DFT results

monoclinic Y4PdBi in P2_1/m / r²SCAN / net spin magnetisation including spin-orbit coupling 0.44 μB per formula unit
Y8Sn5Bi in I-4 / r²SCAN / net spin magnetisation including spin-orbit coupling 0.92 μB per formula unit
triclinic Cu2SnV3(PO4)6 in P1 / r2SCAN+U / net spin magnetisation including spin-orbit coupling 3.00 μB per formula unit
cubic Ca6BiO8 in Fm-3m / r²SCAN / net spin magnetisation including spin-orbit coupling 0.57 μB per formula unit
monoclinic Hf4VSn in C2/c / r²SCAN / net spin magnetisation including spin-orbit coupling 0.20 μB per formula unit
tetragonal V7Sn in I4/mmm / r²SCAN / net spin magnetisation including spin-orbit coupling 0.58 μB per formula unit
La4IrTe3 in P2/c / r2SCAN+rVV10 / net spin magnetisation including spin-orbit coupling 0.82 μB per formula unit